DFT results

r²SCAN+rVV10 and r²SCAN predicts that monoclinic Ga2 Mg1 Se2 Te2 in C2 has a 11 component of the elastic stiffness tensor in Voigt notation of 74.1 GPa, a 12 component of the elastic stiffness tensor in Voigt notation of 31.1 GPa, a 13 component of the elastic stiffness tensor in Voigt notation of 14.3 GPa, a 22 component of the elastic stiffness tensor in Voigt notation of 49.0 GPa, a 23 component of the elastic stiffness tensor in Voigt notation of 30.4 GPa and a 33 component of the elastic stiffness tensor in Voigt notation of 55.4 GPa.

DFT-HSE06 gives rhombohedral intermetallic Sc2Zr3Zn2 in R3m (remark: doubtful: it includes the strain energy of another functional's geometry) a ΔEf of -0.2 eV per atom.

DFT-r2SCAN gives a neutral N vacancy in hexagonal B3 C3 N2 in P-6m2 (N-rich) an energy of formation of 6.9 eV.

DFT-r2SCAN predicts that monoclinic intermetallic Sr2PtAg3 in Cm has a density of states at the Fermi level with spin-orbit coupling of 0.32 per eV per atom.

DFT-HSE06 predicts that a defect pair of Al incorporated on the Hf sublattice and Ti incorporated on the Hf sublattice in orthorhombic hafnium oxide in Pca21 (remark: the host may rearrange around Al_Hf–Ti_Hf(+1); the host may rearrange around Al_Hf(+1); the host may rearrange around Ti_Hf(+2)) has a binding energy (energy cost of separating the pair) for Fermi level at the host's own trapped hole's level of 0.04 eV.

r²SCAN+SOC predicts that electrons in triclinic H1 Mg1 Na3 O8 P2 in P-1 has a Seebeck coefficient (1e+18 cm⁻³ doping, 900 K) of -545 μV/K, a Seebeck coefficient (1e+19 cm⁻³ doping, 900 K) of -348 μV/K and a Seebeck coefficient (1e+20 cm⁻³ doping, 900 K) of -164 μV/K.

DFT-r2SCAN predicts that V2CuSn in P4/mmm has a cell volume per atom of 15 Å3/atom.

HSE06+SOC predicts that cubic niobium rhodium germanide NbRhGe in F-43m has an undoped thermopower S at 900 K with relaxation time inversely proportional to the DOS of -716 μV/K.

DFT-r2SCAN gives monoclinic As1 O5 Pu1 in C2/c a B/G ratio of 1.58, a longitudinal speed of sound of 3.57 km s⁻¹, a transverse sound velocity of 2.09 km s⁻¹, a mean acoustic wave velocity of 2.32 km s⁻¹, a Debye characteristic temperature of 276 K and a minimum lattice contribution to the thermal conductivity of 0.69 W m-1 K-1.

DFT-r2SCAN gives hexagonal intermetallic SrMg2Ag3 in P6/mmm (remark: metallic, and in good metals electrons carry most of the heat) a B/G ratio of 2.10, a longitudinal speed of sound of 3.88 km s⁻¹, a transverse sound velocity of 2.09 km s⁻¹, a mean acoustic wave velocity of 2.34 km s⁻¹, a Debye characteristic temperature of 246 K and a minimum lattice contribution to the thermal conductivity of 0.56 W m-1 K-1.

DFT-r2SCAN gives tetragonal rubidium potassium technetium oxide Rb2KTcO4 in I-4 (under an applied pressure of 5 GPa) (remark: without LO-TO splitting) a highest-frequency Γ mode without LO–TO splitting of 827 cm-1.

DFT-r2SCAN predicts that tetragonal intermetallic Co2RuIr in I-4m2 has a wavelength of the dip in R(λ) of 650 nm and a reflectance at the dip of 65 %.